Calculated properties

r2SCAN+U run on CsNaPuF6 in P-31c finished: net moment per formula unit = 4.00 μB
rev-vdW-DF2 run on As2Te2S in C2/m, #12 finished: net moment per formula unit = 0.00 μB
r2SCAN run on IrCrV14 in Cmmm, #65 finished: net moment per formula unit = 0.63 μB
r2SCAN run on AlSc5 in Cmmm, #65 finished: net moment per formula unit = 0.00 μB
r2SCAN run on MgAg2GeO4 in I-4, #82 finished: net moment per formula unit = 0.00 μB
PBEsol run on NiPd3Fe2 in C2/m, #12 (remark: another spin order may be lower) finished: net moment per formula unit = 7.69 μB
r2SCAN run on CoNiSe2 in Pmma, #51 finished: net moment per formula unit = 0.77 μB
r2SCAN run on In5Ir9B4 in P-62m, #189 finished: net moment per formula unit = 0.00 μB
r2SCAN+rVV10 run on MnF4 in Cmce finished: net moment per formula unit = 0.00 μB
r2SCAN run on GdCl3 (gadolinium chloride) in P63/m, #176 finished: net moment per formula unit = 7.0 μB
r2SCAN+rVV10 run on PdCo2Mn in P4mm, #99 (remark: another spin order may be lower) finished: net moment per formula unit = 7.89 μB
r2SCAN run on Zr4HfMgN6 in P-3m1, #164 finished: net moment per formula unit = 0.00 μB